DFT results

We ran r2SCAN+U on orthorhombic Ni$_{2}$BaCl$_{6}$ [Pbcn] and found that its unit cell volume (Z = 4) is 851.8 Å³ and its volume per atom is 23.66 Å³.

We ran SevenNet-l3i5 (machine-learned potential) on orthorhombic Cu$_{2}$SrBaSb$_{2}$ [Imm2] and found that its unit cell volume is 672.9 Å³, its number of atoms in the cell is 24 and its volume per atom is 28.04 Å³.

We ran HSE06 on tetragonal Ru$_{2}$ZrSc [P4/mmm] and found that its cell volume (4 atoms) is 66.69 Å³.

We ran PBE on Hf3Pt3Si2 [Cmcm] and found that its unit cell volume (Z = 4) is 559.7 Å³.

When monoclinic Cd$_{2}$Pb$_{4}$Se$_{3}$S$_{3}$ [C2] is calculated with SevenNet-0 (machine-learned potential), the cell volume is 634.5 Å³ and the number of formula units Z is 2.

We ran PET-OMAD-S (machine-learned potential) on tetragonal Hf$_{2}$SiC [P4/mmm] and found that its unit cell volume is 61.82 Å³ and its number of formula units Z is 1.

When Ge2Mg2Se3Te [Cm] is calculated with PET-MAD-S 1.6 (machine-learned potential), the volume of the unit cell is 378.4 Å³, the number of formula units Z is 2 and the volume per atom is 23.65 Å³.

When BaCaHf2O6 [Fm-3m] is calculated with r2SCAN, the cell volume V is 564.3 Å³, the number of formula units Z is 4 and the volume per atom is 14.11 Å³.